DFT results

Within r²SCAN+rVV10, Cr(110) on Ta2O5(111) (B-type pentoxide structure) is found to have an interfacial distance of 1.43 angstrom.
Within r²SCAN+rVV10, Co(0001) on LaGaO3(120) (orthorhombic perovskite structure) (remark: the interface didn't stay intact) is found to have an interfacial distance of 1.40 angstrom.
Within r²SCAN+rVV10, Co(0001) on B-ended TiB2(0001) (aluminium diboride structure) is found to have an interfacial distance of 1.66 angstrom.
iridium(111) deposited on zirconium silicate (100) was studied in r²SCAN+rVV10, where its interfacial distance equals 2.00 angstrom.
molybdenum(110) deposited on zirconium silicate (100) was studied in r²SCAN+rVV10, where its interfacial distance equals 1.95 angstrom.
platinum(001) deposited on tantalum pentoxide (110) was studied in r²SCAN+rVV10, where its interfacial distance equals 2.13 angstrom.
a tantalum nitride (100) contact to ML zirconium trisulfide was studied in r²SCAN+rVV10 (remark: the sheet didn't stay whole), where its interlayer distance equals 2.458 angstrom, its WF of the contact equals 3.166 eV and its shift of the vacuum level caused by the 2D overlayer equals 1.615 eV.
Within r²SCAN+rVV10, iridium(111) deposited on Hf-ended strontium hafnate (101) is found to have an interfacial distance of 2.16 angstrom.
Within r²SCAN+rVV10, titanium(0001) deposited on scandium oxide (110) is found to have an interfacial distance of 1.36 angstrom.
Within r²SCAN+rVV10, cobalt aluminide (110) deposited on corundum-structured alumina(011̄2) is found to have an interfacial distance of 1.96 angstrom.
Within r²SCAN+rVV10, silver(001) deposited on lithium tantalate (101̄0) is found to have an interfacial distance of 1.97 angstrom.